crystal  symmetry  functional  result
monoclinic Ru3O4  P2/m, No. 10  r²SCAN  volume of the unit cell 843.9 Å³; number of atoms in the cell 77; volume per atom 10.96 Å³
tetragonal Ru2Ge3  P-4c2, No. 116  r²SCAN  volume of the unit cell (Z = 4) 307.4 Å³; volume per atom 15.37 Å³
orthorhombic CoRu2Si6  Immm, No. 71  PBE  volume of the unit cell 254.7 Å³; number of formula units Z 2; volume per atom 14.15 Å³
hexagonal Nb3N  P-6m2, No. 187  r²SCAN  volume of the unit cell (4 atoms) 59.74 Å³
tetragonal InGa2Al2P5  I-4m2, No. 119  GFN1-xTB (tight binding)  volume of the unit cell 453.0 Å³; number of atoms in the cell 20
triclinic C10H5BrF6O3S  P-1, No. 2  r²SCAN+rVV10  volume of the unit cell (52 atoms) 612.6 Å³
CdHg2Zn2Te5  R3m  Stillinger-Weber (force field)  volume of the unit cell (hexagonal axes) 1888 Å³; number of formula units Z 6
hexagonal GdIrBeH2  P6_3/mmc, No. 194  r²SCAN  volume of the unit cell 119.2 Å³; number of formula units Z 2
Ba2TaO4  I4/mmm  r²SCAN+D3(BJ)  volume of the unit cell 222.0 Å³; number of atoms in the cell 14; volume per atom 15.86 Å³
VMoO5  P-1  r²SCAN+U  volume of the unit cell 1790 Å³; number of atoms in the cell 112; volume per atom 15.98 Å³
LaSF  P4/nmm  LDA  volume of the unit cell 108.9 Å³; number of formula units Z 2; volume per atom 18.15 Å³
Mo3TeSe4S  P3m1  r²SCAN+rVV10  volume of the unit cell 376.9 Å³; number of atoms in the cell 18